DFT results

At the HSE06 level, Cd$_2$STe (space group R3m, No. 160) (remark: without LO-TO splitting) shows a top zone-centre optical mode of 286 cm⁻¹.
At the r²SCAN level, Rh$_4$AuGa$_3$ (space group P4/mmm, No. 123) shows a first-neighbor distance r(Rh–Ga) of 2.58 Å and a first-neighbor distance r(Rh–Au) of 2.71 Å.
According to r2SCAN+D3(BJ), demicheleite-(I) (BiSI) (space group Pnma) has a computed bandgap of 2.1 eV. In the lab, it shows an optical gap of 1.56 eV (light polarised E parallel to c).
At the r²SCAN level, Rb$_2$NaZn$_2$F$_7$ (space group I4/mmm, No. 139) shows a magnitude of the Na quadrupole coupling constant of 0.172 MHz, a max. NQR freq. (Na) of 0.086 MHz, a V$_{zz}$ at the Zn nucleus of -1.94 ×10²¹ V/m², a η of the EFG at Zn of 0.00, a magnitude of the Zn quadrupole coupling constant of 5.73 MHz and a max. NQR freq. (Zn) of 1.72 MHz.